Calculated properties

[rev-vdW-DF2] EuZn2P2 (P-3m1, no. 164): spin moment of Eu = 6.70 μB
[LAK] EuCdGeSe4 (Ama2): spin moment of Eu = 6.91 μB